First-principles data

tetragonal YPt2CuGa (space group I-4m2, no. 119) / r2SCAN meta-GGA / energy above the hull (EAH): 78 meV per atom / cohesive energy Ec: 5.29 eV/atom / electronic DOS g(EF): 0.40 per eV per atom / γ_bare: 4.75 mJ/(mol K²) / density: 11.45 g cm⁻³ / energy of formation including the spin-orbit interaction: -0.820 eV/atom
tetragonal Sr2Mg3In4Al (space group P-4m2, no. 115) / r2SCAN meta-GGA / energy above the hull (EAH): 46 meV per atom / cohesive energy Ec: 2.53 eV/atom / electronic DOS g(EF): 0.35 per eV per atom / γ_bare: 8.2 mJ/(mol K²) / density: 4.51 g cm⁻³
rhombohedral Ca3Ir2Zn (space group R-3c, no. 167) / r2SCAN meta-GGA / energy above the hull (EAH): 91 meV per atom / cohesive energy Ec: 4.03 eV/atom / electronic DOS g(EF): 0.36 per eV per atom / γ_bare: 5.16 mJ/(mol K²) / density: 6.53 g cm⁻³ / energy of formation including the spin-orbit interaction: -0.342 eV/atom
tetragonal BaAu2GaSi (space group P4/nmm, no. 129) / r2SCAN meta-GGA / energy above the hull (EAH): 21 meV per atom / cohesive energy Ec: 3.84 eV/atom / electronic DOS g(EF): 0.46 per eV per atom / γ_bare: 5.50 mJ/(mol K²) / density: 9.53 g cm⁻³ / energy of formation including the spin-orbit interaction: -0.577 eV/atom
orthorhombic Y6PtSe4 (space group Cmcm, no. 63) / r2SCAN meta-GGA / energy above the hull (EAH): 18 meV per atom / cohesive energy Ec: 5.42 eV/atom / electronic DOS g(EF): 0.41 per eV per atom / γ_bare: 10.6 mJ/(mol K²) / density: 6.33 g cm⁻³ / energy of formation including the spin-orbit interaction: -1.738 eV/atom
tetragonal YFeBC (space group P4/nmm, no. 129) / r2SCAN meta-GGA / energy above the hull (EAH): 61 meV per atom / cohesive energy Ec: 6.05 eV/atom / electronic DOS g(EF): 0.43 per eV per atom / γ_bare: 4.08 mJ/(mol K²) / density: 5.55 g cm⁻³
Mg3Zr2NbN6 (space group C2/m) / r2SCAN meta-GGA / energy above the hull (EAH): 52 meV per atom / cohesive energy Ec: 5.76 eV/atom / electronic DOS g(EF): 0.17 per eV per atom / γ_bare: 4.8 mJ/(mol K²) / density: 5.39 g cm⁻³
Y8NiAg2 (space group C2/m) / r2SCAN meta-GGA / energy above the hull (EAH): 54 meV per atom / cohesive energy Ec: 4.08 eV/atom / electronic DOS g(EF): 0.80 per eV per atom / γ_bare: 20.7 mJ/(mol K²) / density: 5.49 g cm⁻³
Ca2Pd4Sb3 (space group Cmce) / r2SCAN meta-GGA / energy above the hull (EAH): 67 meV per atom / cohesive energy Ec: 3.90 eV/atom / electronic DOS g(EF): 0.32 per eV per atom / γ_bare: 6.84 mJ/(mol K²) / density: 7.67 g cm⁻³ / energy of formation including the spin-orbit interaction: -0.761 eV/atom
Ba4As3 (space group I-43d) / r2SCAN+rVV10 / energy above the hull (EAH): 42 meV per atom / cohesive energy Ec: 3.91 eV/atom / electronic DOS g(EF): 1.16 per eV per atom / γ_bare: 19.18 mJ/(mol K²) / density: 5.28 g cm⁻³
hexagonal Gd2RhAl3 (space group P63/mmc, no. 194) / r2SCAN meta-GGA / energy above the hull (EAH): 0.0 meV per atom / cohesive energy Ec: 4.79 eV/atom / electronic DOS g(EF): 0.37 per eV per atom / γ_bare: 5.16 mJ/(mol K²) / density: 7.09 g cm⁻³
trigonal ScMgPd2Ga2 (space group P-3m1, no. 164) / r2SCAN meta-GGA / energy above the hull (EAH): 48 meV per atom / cohesive energy Ec: 3.99 eV/atom / electronic DOS g(EF): 0.44 per eV per atom / γ_bare: 6.30 mJ/(mol K²) / density: 6.97 g cm⁻³
monoclinic CoMn2Ti2S8 (space group C2/m, no. 12) / r2SCAN meta-GGA / energy above the hull (EAH): 60 meV per atom / cohesive energy Ec: 4.48 eV/atom / electronic DOS g(EF): 0.25 per eV per atom / γ_bare: 7.7 mJ/(mol K²) / density: 3.79 g cm⁻³
rhombohedral MnCr3Te8 (space group R-3m, no. 166) / r2SCAN+rVV10 / energy above the hull (EAH): 20 meV per atom / cohesive energy Ec: 3.27 eV/atom / electronic DOS g(EF): 0.36 per eV per atom / γ_bare: 10.1 mJ/(mol K²) / density: 6.38 g cm⁻³ / energy of formation including the spin-orbit interaction: -0.377 eV/atom
Pd4PtAg3 (space group C2/m) / r2SCAN meta-GGA / energy above the hull (EAH): 31 meV per atom / cohesive energy Ec: 3.88 eV/atom / electronic DOS g(EF): 1.01 per eV per atom / γ_bare: 18.96 mJ/(mol K²) / density: 12.45 g cm⁻³ / energy of formation including the spin-orbit interaction: -0.038 eV/atom
MgIrIn (space group Pmmm) / r2SCAN meta-GGA / energy above the hull (EAH): 23 meV per atom / cohesive energy Ec: 4.13 eV/atom / electronic DOS g(EF): 0.30 per eV per atom / γ_bare: 2.13 mJ/(mol K²) / density: 8.97 g cm⁻³ / energy of formation including the spin-orbit interaction: -0.370 eV/atom
tetragonal Y3NiPd2 (space group P4/mmm, no. 123) / r2SCAN meta-GGA / energy above the hull (EAH): 46 meV per atom / cohesive energy Ec: 4.89 eV/atom / electronic DOS g(EF): 0.61 per eV per atom / γ_bare: 8.70 mJ/(mol K²) / density: 7.21 g cm⁻³
La3Ir7Pd2 (space group R-3m) / r2SCAN meta-GGA / energy above the hull (EAH): 9 meV per atom / cohesive energy Ec: 6.45 eV/atom / electronic DOS g(EF): 0.86 per eV per atom / γ_bare: 24.4 mJ/(mol K²) / density: 14.76 g cm⁻³ / energy of formation including the spin-orbit interaction: -0.633 eV/atom
Zr3Ni3PdAs4 (space group Pm) / r2SCAN meta-GGA / energy above the hull (EAH): 40 meV per atom / cohesive energy Ec: 5.11 eV/atom / electronic DOS g(EF): 0.17 per eV per atom / γ_bare: 4.4 mJ/(mol K²) / density: 7.79 g cm⁻³
monoclinic Sc3MgO (space group Cm, no. 8) / r2SCAN meta-GGA / energy above the hull (EAH): 56 meV per atom / cohesive energy Ec: 4.59 eV/atom / electronic DOS g(EF): 0.64 per eV per atom / γ_bare: 7.50 mJ/(mol K²) / density: 2.96 g cm⁻³
Ni24Ir5 (space group I-43m) / r2SCAN meta-GGA / energy above the hull (EAH): 77 meV per atom / cohesive energy Ec: 5.01 eV/atom / electronic DOS g(EF): 0.90 per eV per atom / γ_bare: 61.8 mJ/(mol K²) / density: 12.02 g cm⁻³ / energy of formation including the spin-orbit interaction: 0.066 eV/atom
Ba2CuAu6In (space group C2/m) / r2SCAN meta-GGA / energy above the hull (EAH): 77 meV per atom / cohesive energy Ec: 3.59 eV/atom / electronic DOS g(EF): 0.39 per eV per atom / γ_bare: 9.2 mJ/(mol K²) / density: 10.59 g cm⁻³ / energy of formation including the spin-orbit interaction: -0.489 eV/atom
tetragonal ZnGaAl5 (space group P4/mmm, no. 123) / r2SCAN meta-GGA / energy above the hull (EAH): 100 meV per atom / cohesive energy Ec: 3.08 eV/atom / electronic DOS g(EF): 0.37 per eV per atom / γ_bare: 6.09 mJ/(mol K²) / density: 3.76 g cm⁻³
triclinic Zr6Pd5Zn (space group P-1, no. 2) / r2SCAN meta-GGA / energy above the hull (EAH): 61 meV per atom / cohesive energy Ec: 5.24 eV/atom / electronic DOS g(EF): 0.76 per eV per atom / γ_bare: 21.4 mJ/(mol K²) / density: 8.48 g cm⁻³
Pt2Te3S (space group C2/m) / r2SCAN+rVV10 / energy above the hull (EAH): 69 meV per atom / cohesive energy Ec: 4.17 eV/atom / electronic DOS g(EF): 0.20 per eV per atom / γ_bare: 2.82 mJ/(mol K²) / density: 8.55 g cm⁻³ / energy of formation including the spin-orbit interaction: -0.345 eV/atom
orthorhombic ScOsGe2 (space group Pbam, no. 55) / r2SCAN meta-GGA / energy above the hull (EAH): 0.0 meV per atom / cohesive energy Ec: 5.53 eV/atom / electronic DOS g(EF): 0.36 per eV per atom / γ_bare: 3.40 mJ/(mol K²) / density: 9.63 g cm⁻³ / energy of formation including the spin-orbit interaction: -0.547 eV/atom
orthorhombic V2MoSi (space group Ama2, no. 40) / r2SCAN meta-GGA / energy above the hull (EAH): 0.0 meV per atom / cohesive energy Ec: 5.43 eV/atom / electronic DOS g(EF): 0.52 per eV per atom / γ_bare: 4.92 mJ/(mol K²) / density: 7.02 g cm⁻³
orthorhombic CeGa (space group Cmcm, no. 63) / r2SCAN meta-GGA / energy above the hull (EAH): 0.0 meV per atom / cohesive energy Ec: 4.02 eV/atom / electronic DOS g(EF): 1.07 per eV per atom / γ_bare: 5.04 mJ/(mol K²) / density: 6.61 g cm⁻³
Ba2Pd4GaSb3 (space group P-4m2) / r2SCAN meta-GGA / energy above the hull (EAH): 36 meV per atom / cohesive energy Ec: 3.94 eV/atom / electronic DOS g(EF): 0.56 per eV per atom / γ_bare: 13.2 mJ/(mol K²) / density: 7.95 g cm⁻³ / energy of formation including the spin-orbit interaction: -0.836 eV/atom
tetragonal Mg2CuIn (space group I4/mmm, no. 139) / r2SCAN meta-GGA / energy above the hull (EAH): 97 meV per atom / cohesive energy Ec: 2.46 eV/atom / electronic DOS g(EF): 0.29 per eV per atom / γ_bare: 2.76 mJ/(mol K²) / density: 5.04 g cm⁻³
monoclinic Sr4Ni3C5 (space group C2/m, no. 12) / r2SCAN meta-GGA / energy above the hull (EAH): 0.0 meV per atom / cohesive energy Ec: 5.12 eV/atom / electronic DOS g(EF): 0.21 per eV per atom / γ_bare: 5.9 mJ/(mol K²) / density: 4.59 g cm⁻³
tetragonal SrHg2In2 (space group I4/mmm, no. 139) / r2SCAN meta-GGA / energy above the hull (EAH): 0.0 meV per atom / cohesive energy Ec: 1.93 eV/atom / electronic DOS g(EF): 0.38 per eV per atom / γ_bare: 4.50 mJ/(mol K²) / density: 8.75 g cm⁻³ / energy of formation including the spin-orbit interaction: -0.473 eV/atom